| Formula | Space group | Functional | Result |
|---|---|---|---|
| sodium magnesium hydride | Pnma | r2SCAN meta-GGA | rms displacement at 298 K (H, a) 0.170 Å; rms displacement at 298 K (H, b) 0.169 Å; rms displacement at 298 K (H, c) 0.166 Å |
| CsLaCdTe3 | Cmcm | r2SCAN+rVV10 | rms displacement at 298 K (Cd, a) 0.131 Å; rms displacement at 298 K (Cd, b) 0.158 Å; rms displacement at 298 K (Cd, c) 0.124 Å; rms displacement at 298 K (Te, a) 0.118 Å; rms displacement at 298 K (Te, b) 0.135 Å; rms displacement at 298 K (Te, c) 0.126 Å |
| BaSrNI | R-3m | r2SCAN+rVV10 | rms displacement at 298 K (Ba, c) 0.097 Å; rms displacement at 298 K (Ba, perpendicular to c) 0.105 Å; rms displacement at 298 K (Sr, c) 0.097 Å; rms displacement at 298 K (Sr, perpendicular to c) 0.102 Å; rms displacement at 298 K (N, c) 0.119 Å; rms displacement at 298 K (N, perpendicular to c) 0.114 Å |
| KEu2I5 | P21/c | r2SCAN+rVV10 | rms displacement at 298 K (K, a) 0.184 Å; rms displacement at 298 K (K, b) 0.194 Å; rms displacement at 298 K (K, c) 0.226 Å; rms displacement at 298 K (Eu, a) 0.132 Å; rms displacement at 298 K (Eu, b) 0.136 Å; rms displacement at 298 K (Eu, c) 0.138 Å |
| Cu2Al6O5(BO3)4 | Cm | r2SCAN meta-GGA | rms displacement at 298 K (Cu, a) 0.132 Å; rms displacement at 298 K (Cu, b) 0.072 Å; rms displacement at 298 K (Cu, c) 0.130 Å; rms displacement at 298 K (Al, a) 0.065 Å; rms displacement at 298 K (Al, b) 0.057 Å; rms displacement at 298 K (Al, c) 0.065 Å |
| NaLuSiO4 | Pnma | r2SCAN meta-GGA | rms displacement at 298 K (Si, a) 0.062 Å; rms displacement at 298 K (Si, b) 0.068 Å; rms displacement at 298 K (Si, c) 0.063 Å; rms displacement at 298 K (O, a) 0.081 Å; rms displacement at 298 K (O, b) 0.085 Å; rms displacement at 298 K (O, c) 0.080 Å |
| rubidium calcium fluorocarbonate | P-62m | r2SCAN meta-GGA | rms displacement at 298 K (Rb, c) 0.120 Å; rms displacement at 298 K (Rb, perpendicular to c) 0.138 Å; rms displacement at 298 K (Ca, c) 0.088 Å; rms displacement at 298 K (Ca, perpendicular to c) 0.091 Å; rms displacement at 298 K (C, c) 0.127 Å; rms displacement at 298 K (C, perpendicular to c) 0.089 Å |
| Tb2Cu(SO4)2(OH)4 | P21/c | r2SCAN meta-GGA | rms displacement at 298 K (Tb, a) 0.072 Å; rms displacement at 298 K (Tb, b) 0.072 Å; rms displacement at 298 K (Tb, c) 0.070 Å; rms displacement at 298 K (Cu, a) 0.108 Å; rms displacement at 298 K (Cu, b) 0.081 Å; rms displacement at 298 K (Cu, c) 0.068 Å |